At the r²SCAN level, VMoP2 (space group P-6m2, hexagonal) shows a unit cell volume (Z = 4) of 221.8 Å³.